Computed values

[r²SCAN] tetragonal GaTcSi (P4/nmm): total spin moment per formula unit = 0.00 μB
[PBE+rVV10L] rhombohedral Cr3TiO6 (R3) (remark: another spin order may be lower): magnetic moment = 2.00 μB per formula unit
[revPBE] cubic Co3O4 (Fd-3m) (remark: not the ground state): total magnetic moment = 3.00 μB/formula unit
[r2SCANh] majindeite (Mo3Mg2O8): total magnetic moment per formula unit = 0.00 Bohr magnetons
[r²SCAN] triclinic BaAs8 (P-1): total magnetic moment per formula unit = 0.00 Bohr magnetons
[r²SCAN] rhombohedral WLa6O12 (R-3): total magnetic moment = 0.00 μB per formula unit
[LDA] Heusler SnVNi2 (Fm-3m) (remark: other calculations of this phase find no net moment): total magnetic moment = 0.55 μB/formula unit
[PBE+U] monoclinic V2K2OF10 (P2/c): magnetic moment per formula unit = 0.00 μB